| Formula | Symmetry | Case | Theory | min. optical phonon freq. at Γ (imag. as negative) [cm⁻¹] |
|---|---|---|---|---|
| Cu1 Ge1 In2 Sr1 | No. 107 | same cell size and shape as SrAuIn$_{2}$Ge | PET-MAD-S 1.6 (machine-learned potential) | 75.01 |
| Al3 As1 In1 P3 | No. 156 | - | rVV10 | 54.64 |